Calculated properties

## Ti4SiC2 [Cmcm]
r2SCAN+DMFT at 600 K with a fixed double counting, paramagnetic results
band gap of the paramagnetic state from DMFT: 0.0 eV
correlation-induced mass enhancement calculated with DMFT: 1.13
maximum instantaneous local moment along a single axis (DMFT): 1.56 μB
largest long-time local moment (z component, paramagnetic DMFT): 0.10 μB

## Nb₂MnFe₃ [#194]
r2SCAN+DMFT at 600 K with a fixed double counting, paramagnetic results
band gap of the paramagnetic state from DMFT: 0.0 eV
maximum instantaneous local moment along a single axis (DMFT): 2.17 μB
largest long-time local moment (z component, paramagnetic DMFT): 0.61 μB

## CaLa₂Fe₃Ru₃Ge₆ [#119], u: 5.3, j: 0.66, double counting: fixed, bands: r2scan, kelvin: 600
r2SCAN+DMFT at 600 K with U = 5.3 eV, J = 0.66 eV and a fixed double counting, paramagnetic results
band gap of the paramagnetic state from DMFT: 0.0 eV
largest long-time local moment (z component, paramagnetic DMFT): 1.09 μB
maximum instantaneous local moment along a single axis (DMFT): 1.98 μB

## Co₃Ga₂Sb₂ [#71]
PBEsol+DMFT at 600 K with a fixed double counting, paramagnetic results
band gap of the paramagnetic state from DMFT: 0.0 eV
correlation-induced mass enhancement calculated with DMFT: 1.53
Sommerfeld constant per formula unit calculated within DMFT: 22.7 mJ/(mol K²)
maximum instantaneous local moment along a single axis (DMFT): 1.38 μB
largest long-time local moment (z component, paramagnetic DMFT): 0.33 μB